Calculations on scheelite-type CaMoO4 in I41/a with vdW-DF-cx yield a unit cell volume (Z = 4) of 308.2 Å³ and a volume per atom of 12.84 Å³. Calculations on Hg3Bi4Sb2 in No. 2 with r²SCAN+rVV10 yield a unit cell volume (Z = 2) of 552.1 Å³. Calculations on Sr3AsBr3 in No. 221 with GGA-PBEsol yield a unit cell volume (7 atoms) of 236.8 Å³. With r²SCAN, we obtain for GeS2 in Fdd2 a unit cell volume of 1932 Å³ and a number of formula units Z of 24. Calculations on MgLaNiAl in No. 36 with r²SCAN yield a unit cell volume (Z = 4) of 325.9 Å³. Calculations on LaFBr2 in No. 194 with PET-MAD-S 1.6+D3(BJ) (machine-learned potential) yield a unit cell volume (Z = 2) of 213.0 Å³. Calculations on Cs9AuO in No. 65 with r²SCAN yield a unit cell volume of 1813 Å³, a number of formula units Z of 2 and a volume per atom of 82.40 Å³. With r²SCAN, we obtain for Y3ZnIn3 in No. 12 a unit cell volume (Z = 4) of 721.8 Å³. With DFT-LDA, we obtain for LaInGa in No. 194 a unit cell volume (Z = 2) of 144.6 Å³. With GGA-PBEsol, we obtain for LaAuInGa2 in No. 44 a unit cell volume of 216.0 Å³ and a number of atoms in the cell of 10. With r²SCAN, we obtain for K2Ge2O5 in No. 146 a unit cell volume (hexagonal axes, Z = 6) of 844.0 Å³. With GGA-PBEsol, we obtain for Fe3PtCo4 in No. 123 a unit cell volume (Z = 1) of 91.62 Å³.